DFT-r2SCAN run on hexagonal Ti2Pb [P63/mmc], (11-20) face finished: work function = 4.18 eV
DFT-r2SCAN run on trigonal Ti2AgCu3 [P3m1], (11-20) face, 4.0 Å thick film finished: work function = 3.88 eV
DFT-r2SCAN run on rhombohedral CaNi3 [R-3m], (10-11) face, top layer Ni, then Ca finished: work function = 3.16 eV
DFT-r2SCAN run on tetragonal FeCo3Al2 [P4/mmm], (100) face, top layer 3 Co, then FeAl2 finished: work function = 4.19 eV
DFT-r2SCAN run on monoclinic Ta2NiP [P21/m], (10-1) face, top layer P, then Ta finished: work function = 4.58 eV
DFT-r2SCAN run on monoclinic Sm2Cr2C3 [C2/m], (100) face, top layer C, then Sm finished: work function = 3.99 eV
DFT-r2SCAN run on orthorhombic La3Rh2O7 [Cmc21], (100) face finished: work function = 1.68 eV
DFT-r2SCAN run on orthorhombic BaNiZrS3 [Cmcm], (001) face, top layer BaNiS, then S finished: work function = 2.76 eV
DFT-r2SCAN run on Sr2LaMg9 [R-3m], (10-11) surface, ending in Mg over 2 Mg, Mg and 2 Mg finished: work function = 3.66 eV
DFT-r2SCAN run on Ir2In3, slab cut parallel to the (0001) plane, ~11 Å thick finished: work function = 4.48 eV
BEEF-vdW run on trigonal Nb5Mo4 [P-3m1], (0001) face, 8.3 Å thick film finished: work function = 3.94 eV
DFT-PBEsol run on orthorhombic La3Ni2Ge2 [Immm], (100) face, 4.3 Å thick film finished: work function = 3.32 eV
DFT-r2SCAN run on Pt2Mo-type MoNi2, (031) face, without spin polarization finished: work function = 4.80 eV
DFT-r2SCAN run on cubic ScRhZn4 [F-43m], (100) face, top layer Rh, then 2 Zn finished: work function = 4.51 eV
DFT-PBEsol run on rhombohedral ScIn2AlN4 [R3m], (11-20) face, 4.7 Å thick film finished: work function = 4.45 eV
DFT-r2SCAN run on HfTi2VO8, slab cut parallel to the (001) plane, about 10 Å thick, orientation given in the ordered crystal's axes, with sulfur in place of the outermost oxygen finished: work function = 6.13 eV
BEEF-vdW run on orthorhombic YPtAg [Cmcm], (010) face, 9.5 Å thick film finished: work function = 2.92 eV
DFT-r2SCAN run on orthorhombic NbOsSi [Pnma], (111) face finished: work function = 4.49 eV
DFT-PBEsol run on trigonal LaIrCoO6 [P312], (11-20) face, 10.1 Å thick film finished: work function = 5.76 eV
DFT-HSE06 run on orthorhombic MgPd2 [Pnma], (001) face, 12.2 Å thick film finished: work function = 4.07 eV
HISS run on BaIrAs2, slab cut parallel to the (001) plane, about 11 Å thick, orientation given in the ordered crystal's axes, with nickel in place of the outermost iridium finished: work function = 3.52 eV
DFT-r2SCAN run on tetragonal Fe5Co4 [I4/mmm], (109) face finished: work function = 4.92 eV
DFT-r2SCAN run on Re2C [P63/mmc], (0001) surface finished: work function = 5.94 eV
DFT-r2SCAN run on tetragonal Zr2Be2Pb [P4/mbm], (301) face finished: work function = 3.78 eV